Simulation summary

formula; symmetry; method; maximum first-shell bond length around tungsten [Å]
Zr₂Mo₃WO₁₆; P1; r2SCAN; 2.050